Computed values

1. Cu2GaBS4 (space group I-4): HSE06 hybrid DFT unit cell volume (16 atoms) 263.8 Å³
2. MgZnSSe (space group R3m): PET-MAD-S 1.6 (machine-learned potential) cell volume (hexagonal axes, 12 atoms) 273.0 Å³, volume per atom 22.75 Å³
3. InGa2Al3As6 (space group P3m1): r2SCAN meta-GGA unit cell volume 284.7 Å³, number of formula units Z 1
4. LaSc6InN8 (space group C2/m): DFT (PBEsol) cell volume V (32 atoms) 393.9 Å³
5. Y2AlAg (space group Fm-3m): HSE06 hybrid DFT cell volume 388.8 Å³, number of atoms in the cell 16
6. In2NAs (space group P3m1): LAK volume of the unit cell (4 atoms) 90.14 Å³, volume per atom 22.53 Å³
7. NbTi3N4 (space group Cmmm): MACE-MPA-0 (machine-learned potential) conventional cell volume (Z = 2) 157.9 Å³, volume per atom 9.866 Å³
8. Rb5Li6B11O22 (space group C2): DFT (PBE) cell volume 1135 Å³, number of atoms in the cell 88